DFT results

CaZn2P2 (P-3m1, No. 164) (gap: HSE06, wavelength: 589, thickness: 500) was studied in r²SCAN with independent particles and HSE06's gap, where absorption reaches 1 per μm (remark: by direct transitions alone, 1.10 eV above the indirect gap), where its threshold energy hν for an absorption coefficient of 1 per micron equals 2.62 eV.
vacancy-ordered double perovskite cesium hexabromoplatinate(IV) (gap: HSE06, wavelength: 589, thickness: 500) was studied in r²SCAN+rVV10 with independent particles and HSE06's gap, where absorption reaches 1 per μm (remark: by direct transitions alone, 0.58 eV above the indirect gap), where its threshold energy hν for an absorption coefficient of 1 per micron equals 2.84 eV.